Simulation summary

YCuSnTe3 (P21/m) | r2SCAN+rVV10 | EFG tensor eigenvalue V_zz for Y -1.80 ×10²¹ V/m² | η of the EFG at Y 0.27 | EFG tensor eigenvalue V_zz for Cu 1.47 ×10²¹ V/m² | η of the EFG at Cu 0.07 | absolute value of eQV_zz/h at the copper nucleus 7.81 MHz | frequency of the uppermost Cu NQR line 3.91 MHz
CoGa4Ir3Y2 (P-4m2, No. 115) | r2SCAN | shear modulus of elasticity 30.8 GPa | Young's modulus (Y) 86.1 GPa | Poisson ratio 0.40 | density ρ 10.4 g/cm3 | bulk modulus of elasticity 141 GPa | universal anisotropic index 0.36
Se5SnTeTl2 (Cmc21, No. 36) | r2SCAN+rVV10 | n(Tl 6s) per atom summed over filled states 1.9 | occupied Tl 6s band center relative to the valence band maximum -4.57 eV | n(Tl 6p) per atom summed over filled states 1.1 | n(Sn 5s) per atom summed over filled states 1.3 | occupied Sn 5s band center relative to the valence band maximum -8.52 eV | n(Sn 5p) per atom summed over filled states 2.1
CLa3O2 (Fddd, No. 70) | r2SCAN | imaginary part of the dielectric constant due to interband transitions at 3 eV 2.2 | imaginary part of the dielectric constant due to interband transitions at 5 eV 3.3
As2Br12Cs5 (R-3m, No. 166), 300 K | r2SCAN+rVV10 (remark: metallic, and in good metals electrons carry most of the heat; the lattice part leaves out scattering by electrons, so may be too high) | κ_ph ∥ a 0.33 W/m·K | κ_L,b 0.33 W/m·K | LTC along the c-axis 0.28 W/m·K
C18H8N4O2 (C2/m, No. 12) | r2SCAN+rVV10 | absolute value of eQV_zz/h at the nitrogen nucleus 5.14 MHz | frequency of the uppermost N NQR line 4.45 MHz
F7O5V4 (P1, No. 1) | r2SCAN+U shifted to the HSE06 gap | static index of refraction (electronic only) 2.02 | high-frequency dielectric constant 4.10 | refractive index at a wavelength of 589 nm 2.15 | birefringence Δn at long wavelengths 0.560 | birefringence at 589 nm 0.696 | Abbe number 7.8
NiAuSb2 (P-3m1) | r2SCAN | ω_p 5.95 eV | rms electron group velocity at E_F 8.47 ×10⁵ m/s | product of resistivity and mean free path 12.2 ×10⁻¹⁶ Ω m² | smallest principal plasma frequency 5.00 eV | maximum plasma frequency 6.37 eV | product of resistivity and electron mean free path along the most favourable axis 10.8 ×10⁻¹⁶ Ω m²